C20H14CdN16S2 (P-1) by HSE06 hybrid DFT -> computed VBM–CBM gap 3.7 eV
TiNb15 intermetallic (Pm-3m), +2.4% biaxial strain parallel to (110) by r2SCAN+D3(BJ)-ATM -> computed VBM–CBM gap 0.0 eV
ordered chalcopyrite zinc tin phosphide, +3% biaxial strain parallel to (110) by DFT-LDA -> computed VBM–CBM gap 0.2 eV; vs measured: ZnSnP2 (chalcopyrite, I-42d): band gap 1.45 eV (300 K, direct, undoped)
La2Ga2Sn intermetallic (P4/mbm) by r2SCAN meta-GGA -> computed VBM–CBM gap 0.0 eV
AgSbSe2 (silver antimony selenide) (C2/c) by HSE06 hybrid DFT -> computed VBM–CBM gap 1.3 eV; vs measured: AgSbSe2 (Fm-3m): band gap 0.58 eV (298 K)
strontium gold silicide SrAu6Si2 (P4/mmm) by HSE06 hybrid DFT -> computed VBM–CBM gap 0.0 eV
Pb3SeTe2 (C2/c) by HISS -> computed VBM–CBM gap 1.1 eV
Ba2CdAmO6 (Fm-3m) by HSE06 hybrid DFT -> computed VBM–CBM gap 2.4 eV
strontium zinc arsenide SrZnAs2 (I4/mmm) by r2SCAN meta-GGA -> computed VBM–CBM gap 0.0 eV
ScNbCo2 (P4/mmm), (110) surface, 4.3 Å film by PBEsol+DMFT -> computed VBM–CBM gap 0.0 eV